Simulation summary

We ran r2SCAN meta-GGA on the (211) surface of Sc₂AgGe₂ (scandium silver germanide) (P4/mbm) and found that its work function is 3.98 eV.
When the (10-16) surface of Ni2ZrGe (P63/mmc) is calculated with r2SCAN meta-GGA, the work function is 3.78 eV.
We ran r2SCAN meta-GGA on the (0001) surface of Rh₆Sn₄B (rhodium tin boride) (P6₃/mmc) (top layer 2 Sn, then 3 Rh) and found that its work function is 4.55 eV.
We ran r2SCAN meta-GGA on the (112̄1) surface of NiPdP (nickel palladium phosphide) (P6̄2m) (top layer NiP, then Pd) and found that its work function is 5.02 eV.
When the (110) surface of YbNi4Cd (F-43m) (ending in YbNi2Cd over 2 Ni) is calculated with r2SCAN meta-GGA, the work function is 3.54 eV.
We ran r2SCAN meta-GGA on the (0001) surface of FeRu₃ intermetallic (P6₃/mmc) and found that its work function is 4.88 eV.
When a Cl₂La₃Si₃(512̄) slab (C2/m) (top layer Cl (out of SiCl), then Si (out of SiCl) and La₂Si₂Cl) is calculated with r²SCAN+rVV10, the work function is 3.41 eV.
When the (100) surface of Zr₆Pd₇Al₁₆ intermetallic (Fm3̄m) (top layer 4 Al, then Zr) is calculated with r2SCAN meta-GGA, the work function is 4.37 eV.
When the (001) surface of Ag2PO4 (Fddd) (8.9 Å film) is calculated with DFT (PBEsol), the work function is 6.74 eV.
We ran r2SCAN meta-GGA on a Nb₄S₂Se₂Ta(001) slab (C2/m) (top layer Se, then Nb) and found that its work function is 3.60 eV.
We ran r2SCAN meta-GGA on the (101̄1) surface of tistarite (titanium(III) oxide) (top layer O, then Ti, O and Ti) and found that its work function is 3.51 eV. In the lab, Ti2O3 (R-3c) shows a work function of 3.9 eV (single crystal, (10-12) face, UHV cleaved).
We ran r2SCAN meta-GGA on the (0001) surface of Nb2VMn3 (R-3m) and found that its work function is 3.43 eV.